Calculated properties

DFT-r2SCAN gives BeAl2Si34C36 [Cm] a cell volume (146 atoms) of 1510 Å³ and a volume per atom of 10.34 Å³.

MACE-MPA-0 (machine-learned potential) gives NiCu [P-6m2, hexagonal] a conventional cell volume of 22.74 Å³ and a number of atoms in the cell of 2.

MACE-MPA-0 (machine-learned potential) predicts that Zr2ScCo3 [Immm, orthorhombic] has a unit cell volume (Z = 2) of 192.4 Å³.

DFT-r2SCAN predicts that La2Ni4ZnSb3 [P-4m2, tetragonal] has a cell volume (Z = 1) of 193.4 Å³.

DFT-r2SCAN predicts that Sr2LaBiO6 [R-3, rhombohedral] has a volume of the unit cell (hexagonal axes) of 484.8 Å³, a number of atoms in the cell of 30 and a volume per atom of 16.16 Å³.

DFT-r2SCAN gives CuAuAgIn [P4_2/mmc, tetragonal] a unit cell volume of 135.3 Å³, a number of formula units Z of 2 and a volume per atom of 16.91 Å³.

DFT-r2SCAN gives Na2Ag4SeS2 [P3m1, trigonal] a unit cell volume of 194.2 Å³, a number of atoms in the cell of 9 and a volume per atom of 21.58 Å³.

DFT-r2SCAN predicts that Ba4Zr3O10 [I4/mmm, tetragonal] has a cell volume of 534.8 Å³ and a number of atoms in the cell of 34.

r2SCAN+rVV10 predicts that Sr3PtSe2 [Cmcm] has a unit-cell volume of 698.9 Å³ and a number of formula units Z of 4.

DFT-PBEsol gives MnO [R-3m, rhombohedral] a volume of the conventional unit cell (hexagonal axes, Z = 3) of 62.42 Å³.

r2SCAN+rVV10 predicts that La7C3I10 [P-1, triclinic] has a unit cell volume of 1394 Å³ and a number of formula units Z of 2.

HSE12s gives Ti2Pt2GeSi [P-4m2, tetragonal] a conventional cell volume of 101.3 Å³, a number of formula units Z of 1 and a volume per atom of 16.88 Å³.

PBE+U predicts that MnSeO4F [Pnma, orthorhombic] has a cell volume (28 atoms) of 390.0 Å³.

r2SCAN+D4 gives Ge2As2Te [Cc] a unit cell volume of 517.2 Å³ and a number of atoms in the cell of 20.

DFT-PBEsol predicts that Rb4TeSe [P4/mmm, tetragonal] has a unit-cell volume of 275.5 Å³, a number of formula units Z of 1 and a volume per atom of 45.91 Å³.

PET-MAD-S 1.6 (machine-learned potential) predicts that Ca2P [R-3m, rhombohedral] has a unit cell volume (hexagonal axes, Z = 3) of 313.6 Å³.